First-principles data

With r²SCAN, we obtain for Cu2TiGa (F-43m) a wavelength of the reflectance dip of 470 nm and a R_min at the reflectivity dip of 35 %.
With r²SCAN, we obtain for HfCuAl5 (P4/mmm) a wavelength of the reflectance dip of 560 nm and a R_min at the reflectivity dip of 54 %.
With r²SCAN, we obtain for CuPtZn2 (No. 123) a wavelength of the reflectance dip of 480 nm and a R_min at the reflectivity dip of 41 %.
With r²SCAN, we obtain for AgCa2Cu3Ge4 (No. 115) a wavelength of the reflectance dip of 450 nm and a R_min at the reflectivity dip of 32 %.
With r²SCAN, we obtain for AuLa3Mg3Pt2 (No. 189) a wavelength of the reflectance dip of 400 nm and a R_min at the reflectivity dip of 38 %.
With r²SCAN, we obtain for Ru2Ta3 (No. 123) a wavelength of the reflectance dip of 600 nm and a R_min at the reflectivity dip of 50 %.
Calculations on Ca2InAl (Fm-3m) with r²SCAN yield a wavelength of the reflectance dip of 540 nm and a R_min at the reflectivity dip of 52 %.
Calculations on CoFe2Rh (No. 123) with r²SCAN yield a wavelength of the reflectance dip of 660 nm and a R_min at the reflectivity dip of 50 %.
With r²SCAN, we obtain for GaPd3Sc4 (No. 166) a wavelength of the reflectance dip of 440 nm and a R_min at the reflectivity dip of 27 %.
Calculations on Co2Ga2IrMn2Pt (No. 115) with r²SCAN yield a wavelength of the reflectance dip of 720 nm and a R_min at the reflectivity dip of 41 %.
Calculations on Ba6Ag5Ga (Immm) with r²SCAN yield a wavelength of the reflectance dip of 620 nm and a R_min at the reflectivity dip of 28 %.
Calculations on Pb7Tl2 (No. 162) with r²SCAN yield a wavelength of the reflectance dip of 640 nm and a R_min at the reflectivity dip of 69 %.
Calculations on Ca3PdSi3 (C2/m) with r²SCAN yield a wavelength of the reflectance dip of 680 nm and a R_min at the reflectivity dip of 36 %.
Calculations on Cu2RuZn5 (No. 139) with r²SCAN yield a wavelength of the reflectance dip of 520 nm and a R_min at the reflectivity dip of 46 %.
Calculations on Ba6PPt2 (No. 12) with r2SCAN+rVV10 yield a wavelength of the reflectance dip of 460 nm and a R_min at the reflectivity dip of 18 %.
With r²SCAN, we obtain for AlRh6Ti (No. 123) a wavelength of the reflectance dip of 480 nm and a R_min at the reflectivity dip of 64 %.
With r²SCAN, we obtain for Sr2AlSi3 (Imm2) a wavelength of the reflectance dip of 420 nm and a R_min at the reflectivity dip of 36 %.
With r²SCAN, we obtain for V9Ir (C2/m) a wavelength of the reflectance dip of 440 nm and a R_min at the reflectivity dip of 53 %.
With r²SCAN, we obtain for KH2C10O8S4 (No. 2) a wavelength of the reflectance dip of 480 nm and a R_min at the reflectivity dip of 9 %.